First-principles data

| compound | space group | system | method | remark | result | expt. |
|---|---|---|---|---|---|---|
| tetragonal VRh4Zn2Ga | P4/mmm | - | DFT-r2SCAN | - | imaginary part of the interband dielectric function at 0.5 eV 35; imaginary part of the interband dielectric function at 0.75 eV 27; imaginary part of the interband dielectric function at 1 eV 27; imaginary part of the interband dielectric function at 1.25 eV 25; imaginary part of the interband dielectric function at 1.5 eV 26; imaginary part of the interband dielectric function at 2 eV 31 | - |
| KNaTe | Pnma | electrons | r2SCAN with spin–orbit coupling | - | thermopower S with 1e+18 carriers/cm³ at 300 K -311 uV/K; thermopower S with 1e+19 carriers/cm³ at 300 K -134 uV/K; thermopower S with 1e+20 carriers/cm³ at 300 K -36 uV/K | - |
| Sr2PtNiO6 | R-3 | neutral O vacancy, 40-atom cell | DFT-PBEsol | - | density of states N(E) averaged over approximately E_F ± 0.4 eV 0.638 states/eV per atom | - |
| TbMnO3 | Pnma | - | r2SCAN+U | 4f levels left out; 4f moments left out | pressure coefficient of the band gap dE_g/dP -29.4 meV/GPa; calculated band gap volume deformation potential 5.06 eV; calculated direct band gap deformation potential ∂E_g,dir/∂ln V 5.06 eV; d(log moment)/d(log volume) 0.16; bulk modulus (K) 172 GPa | bulk modulus = 188 GPa (orthorhombic, synchrotron XRD) |
| rhombohedral ordered HgS0.4Se0.6 | R3m | - | PET-OMAD-S (machine-learned potential) | without LO-TO splitting | highest optical phonon frequency at Γ 267 cm⁻¹ | - |
| RbPaF6 | Cmme | at 5 GPa | DFT-r2SCAN | doubtful | orientationally averaged effective hole mass (harmonic average) 6.298 mₑ | - |
| trigonal HfTiCAs | P-3m1 | - | DFT-r2SCAN | - | Drude plasma energy ħΩ_p 4.02 eV; √⟨v_F²⟩ 3.76 ×10⁵ m/s; ρ_0 × λ 12.2 ×10⁻¹⁶ Ω m²; lowest free-carrier plasma energy 2.58 eV; largest principal plasma frequency 4.58 eV; ρ × λ (best axis) 9.56 ×10⁻¹⁶ Ω m² | - |
| monoclinic Mg2Cu2In | C2/m | - | DFT-r2SCAN | - | ρλ figure of merit along the worst transport axis 17.8 ×10⁻¹⁶ Ω m² | - |
| cubic Ca12PdZn6 | Im-3 | - | DFT-r2SCAN | - | reflectance at a wavelength of 450 nm 65 %; reflectance at a wavelength of 550 nm 68 %; reflectance at a wavelength of 633 nm 72 %; reflectance at a wavelength of 650 nm 73 % | - |
| Ca2CdTeO6 | P21/c | - | DFT-r2SCAN | - | shear modulus 57.6 GPa; Young's modulus E 151 GPa; Poisson's ratio 0.31; theoretical density 5.40 g cm⁻³; bulk modulus (K) 133 GPa; universal anisotropic index 0.22 | - |
| 4H-SiC | P63mc | Si on C's site next to Si on C's site | DFT-HSE06 | - | (+2/+1) CTL above the VBM 0.72 eV; (+2/+1) CTL below the CBM 2.42 eV; (+1/0) CTL above the VBM 1.11 eV; (+1/0) CTL below the CBM 2.03 eV | - |
| orthorhombic Au4Cu3Ga | Fmmm | - | DFT-r2SCAN | doubtful: the k-mesh, or the interpolation on it, may be too coarse | lattice constant a 6.039 Å; unit-cell edge length b 5.997 Å; unit-cell parameter c 13.23 Å | - |
| tetragonal HfAu4 | I4/m | - | DFT-PBEsol | - | volume 17.4 Å^3/atom | - |
| orthorhombic La3Ga2Sn2 | Immm | - | DFT-r2SCAN | - | DOS at E_F with SOC 0.48 per eV per atom | - |
| La8InAl2 | Immm | - | DFT-r2SCAN | - | avg. Bader vol. (La) 30.4 Å3; avg. Bader vol. (In) 40.5 Å3; avg. Bader vol. (Al) 34.4 Å3 | - |
| monoclinic MgPdCu | Cm | - | DFT-r2SCAN | - | Drude plasma energy ħΩ_p 6.40 eV; √⟨v_F²⟩ 9.85 ×10⁵ m/s; ρ_0 × λ 12.2 ×10⁻¹⁶ Ω m²; lowest free-carrier plasma energy 4.93 eV; largest principal plasma frequency 7.73 eV; ρ × λ (best axis) 8.70 ×10⁻¹⁶ Ω m² | - |